Hg₂BrF₂ (space group P-1) by r2SCAN+rVV10 → electron density of states mass 1.4 m_e, effective density of conduction states at 300 K 4.2e+19 per cm³, distance to the next conduction band 1.36 eV, hole mass 1.7 m_e, hole density of states mass 3.7 m_e, effective density of valence states at 300 K 1.8e+20 per cm³